## ZnCrSF5 (space group #1)
r2SCAN+U results
elastic stiffness C11: 38.3 GPa
elastic stiffness C12: 16.7 GPa
elastic stiffness C13: 4.0 GPa
elastic stiffness C22: 70.4 GPa
elastic stiffness C23: 21.3 GPa
elastic stiffness C33: 79.4 GPa

## MnIn (space group #191)
SCAN+rVV10 results
E_f: 0.03 eV atom⁻¹

## LiCa4B3N6 (space group Im-3m)
r2SCAN results
E_f: -1.34 eV atom⁻¹

## KNa3Pa2Se6 (space group #12)
r2SCAN+rVV10 results
energy above hull (E_hull): 60 meV per atom
atomization energy per atom: 4.40 eV atom⁻¹
theoretical density: 5.26 g/cc
spin-orbit-corrected formation energy per atom: -1.539 eV atom⁻¹

## Ba3Al4O9 (space group P-1), holes
r2SCAN+SOC results
remark: The holes are so heavy that they may hop rather than move in bands, which the calculation assumes
300 K Seebeck coefficient when doped to 1e+18 carriers per cubic centimeter: 714 uV/K
300 K Seebeck coefficient when doped to 1e+19 carriers per cubic centimeter: 516 uV/K
300 K Seebeck coefficient when doped to 1e+20 carriers per cubic centimeter: 317 uV/K
300 K Seebeck coefficient when doped to 1e+21 carriers per cubic centimeter: 115 uV/K

## CdNbPt2 (space group #123)
PET-OMAD-S (machine-learned potential) results
lowest zone-center optical phonon frequency (negative if imaginary): 83.73 cm^-1

## Cu2MgIn2S5 (space group #8)
r2SCAN+SOC results
remark: The undoped crystal's own electrons and holes change the coefficient by 10 μV/K or more up to 10¹⁹ per cm³ at 600 K and up to 10¹⁹ at 900 K, and the second set's often at heavier doping and lower temperature too. Those values, of which some even have their sign reversed, hang on the gap, and on giving electrons and holes the same relaxation time. r2SCAN usually makes a gap too narrow
intrinsic conductivity per unit relaxation time (σ/τ) along the best-conducting principal axis at room temperature: 0.0010 ×10¹⁸ per Ω m s
intrinsic conductivity per unit relaxation time (σ/τ) along the best-conducting principal axis at T = 600 K: 0.12 ×10¹⁸ per Ω m s
intrinsic conductivity per unit relaxation time (σ/τ) along the best-conducting principal axis at T = 900 K: 0.73 ×10¹⁸ per Ω m s
σ_2/τ (undoped, 300 K): 0.00072 ×10¹⁸ per Ω m s
σ_2/τ (undoped, 600 K): 0.091 ×10¹⁸ per Ω m s
σ_2/τ (undoped, 900 K): 0.55 ×10¹⁸ per Ω m s

## Mn2Pd6Cu (space group #69)
r2SCAN results
E_f: -0.33 eV atom⁻¹

## Mg3Se2S (space group #71), valence-band holes
r2SCAN+SOC results
maximum power factor divided by relaxation time at room temperature: 12 ×10¹⁰ W/(m K² s)
maximum power factor divided by relaxation time at 600 K: 33 ×10¹⁰ W/(m K² s)
maximum power factor divided by relaxation time at 900 K: 59 ×10¹⁰ W/(m K² s)

## L10 MnGa, at a temperature of 600 K
r2SCAN results
median mean free path of heat carriers: 5.4 nm
median speed of heat-carrying phonons: 2.4 km/s
median lifetime of heat-carrying phonons: 2.2 ps

## PdPt2Cu (space group #123)
EAM (force field) results
atomic volume: 13.9 Å3/atom

## ErBi2O4Cl (space group #123), Bi-on-Er antisite defect
r2SCAN with HSE06 band edges results
remark: further charges may be stable
emission FWHM at room temperature for electron capture in charge state +1: 0.53 eV

## amorphous Si44La37Ti10Al9 oxide
a learned potential results
mass per unit volume: 4.109 g/cc
atom density: 69.066 atoms/nm³
coordination number averaged over all cations: 5.350

## In2Ge2Ga2Te5Se (space group #38)
r2SCAN results
remark: doubtful: the cell and its end members may not have kept one structure
enthalpy of mixing ΔH_mix from the I4mm end members InGeGaTe3 and InGeGaSe3: 13.65 meV per atom

## MgHgCd2Te4 (102) (space group #121)
r2SCAN+rVV10 results
surface ionization energy: 5.55 eV

## CaSb2TiO6 (space group #146)
PBEsol results
bulk modulus B_0: 49 GPa

## Y3AgO6 (01-1) (space group #2), terminated by a half layer of AgO2, with Y beneath, from the bulk band edges
r2SCAN results
conduction band minimum below the vacuum level: 4.61 eV

## Ti2WIn (space group #123), +2% uniaxial deformation along [110]
r2SCAN results
lowest zone-center optical phonon frequency (negative if imaginary): 116.5 cm^-1

## BiMgF5 (space group #71)
r2SCAN results
atomic volume: 15.3 Å3/atom

## ScNi4As2 (space group #136), substitutional Y on the Sc site, on 1 of 4 sublattice sites
r2SCAN results
cell length a: 7.089 angstrom
unit-cell parameter c: 3.714 angstrom
mean dopant–neighbour distance over the 18 closest atoms: 3.058 angstrom
change in cell volume per atom: 1.338 %

## rubidium tetrachloropalladate (Rb2PdCl4) (space group #123)
optB88-vdW results
average electron effective mass: 1.04 mₑ

## Cs2PaI4Cl2 (space group #12)
r2SCAN+rVV10 results
energy above hull (E_hull): 11 meV per atom
atomization energy per atom: 3.68 eV atom⁻¹
theoretical density: 4.75 g/cc
spin-orbit-corrected formation energy per atom: -1.801 eV atom⁻¹

## HfTiSbP (space group #186)
r2SCAN results
shear modulus: 77.2 GPa
modulus of elasticity in tension: 192 GPa
Poisson's ratio σ: 0.24
theoretical density: 8.16 g/cc
bulk modulus B: 123 GPa
universal anisotropy index A^U: 0.63

## CaZn3Ga (space group #107)
r2SCAN results
E_f: -0.33 eV atom⁻¹